Q: What does r2SCAN give for Mg8IrCu2 [C2/m]?
A: The plasma frequency ωp is 5.42 eV, the root-mean-square Fermi velocity is 7.68 ×10⁵ m/s, the ρ0 × λ is 13.4 ×10⁻¹⁶ Ω m², the smallest intraband plasma frequency is 4.57 eV, the largest principal value of ωp is 5.95 eV and the resistivity scaling figure of merit ρλ for the best axis is 11.2 ×10⁻¹⁶ Ω m².

Q: What does r2SCAN give for Al6CaPd4 [P-6m2, no. 187]?
A: The plasma frequency ωp is 5.19 eV, the root-mean-square Fermi velocity is 7.51 ×10⁵ m/s, the ρ0 × λ is 14.7 ×10⁻¹⁶ Ω m², the smallest intraband plasma frequency is 4.03 eV, the largest principal value of ωp is 6.96 eV and the resistivity scaling figure of merit ρλ for the best axis is 9.01 ×10⁻¹⁶ Ω m².